1. YRh<sub>4</sub>B<sub>4</sub> in No. 137: r²SCAN α<sub>a</sub> (300 K) 9.0 ×10⁻⁶ K⁻¹, thermal expansion coefficient along the b axis at 300 K 9.0 ×10⁻⁶ K⁻¹, axial thermal expansivity α<sub>c</sub> at 300 K 5.9 ×10⁻⁶ K⁻¹
2. La5Fe3In2 in I213: r²SCAN lanthanum 5d density of states at the Fermi energy per eV per lanthanum atom 0.67, lanthanum 4f density of states at the Fermi energy per eV per lanthanum atom 0.091, iron 3d density of states at the Fermi energy per eV per iron atom 0.85, indium 5s density of states at the Fermi energy per eV per indium atom 0.020, indium 5p density of states at the Fermi energy per eV per indium atom 0.46
3. Co<sub>3</sub>Sn<sub>2</sub> in No. 166: r²SCAN shear modulus G 60.6 GPa, modulus of elasticity 154 GPa, Poisson's ratio (μ) 0.27, density 8.73 g/cm3, bulk modulus 111 GPa, A^U 0.31
4. C<sub>6</sub>H<sub>5</sub>FN<sub>2</sub>O<sub>2</sub> in No. 14: r2SCAN+rVV10 hull distance 478 meV/atom, E<sub>coh</sub> 4.82 eV/atom, density 1.76 g/cm3
5. C12H12AlCl2N in P2_1, monoclinic: r2SCAN+rVV10 electron DOS mass m<sub>de</sub> 8.2 m_e, 300 K effective density of conduction-band states N<sub>C</sub> 5.9e+20 cm⁻³, gap to the next-higher conduction band 0.00 eV, hole DOS mass m<sub>dh</sub> 23 m_e, N<sub>v</sub> at 300 K 2.7e+21 cm⁻³, ΔE(VB1–VB2) 0.00 eV
6. a-Al<sub>0.47</sub>Y<sub>0.26</sub>Si<sub>0.14</sub>B<sub>0.13</sub>O<sub>0.92</sub>N<sub>0.43</sub>: r2SCAN+rVV10 (remark: a learned potential made the glass) electronic contribution to the dielectric constant 3.53, static dielectric constant 11.4
7. K2ScRuO6 in Amm2, No. 38: MACE-MPA-0 (machine-learned potential) lowest optical phonon frequency at Γ (imaginary shown as negative) 67.50 1/cm
8. La<sub>2</sub>Ir<sub>4</sub>GeSb<sub>3</sub> in No. 115: r²SCAN La 5d PDOS per atom integrated over occupied states 2.2, DOS-weighted average of E − E<sub>F</sub> over occupied La 5d states -2.69 eV, La 4f PDOS per atom integrated over occupied states 0.2, DOS-weighted average of E − E<sub>F</sub> over occupied La 4f states -1.95 eV, Ir 5d PDOS per atom integrated over occupied states 8.2, DOS-weighted average of E − E<sub>F</sub> over occupied Ir 5d states -3.04 eV